Formula & Space group & Functional & Magnetic moment per formula unit [μB] \\
\hline
KAcTe2 & Fd-3m & r2SCAN+rVV10 & 0.00 \\
Lu15AgBi16O48 & P1 & HSEsol & 0.00 \\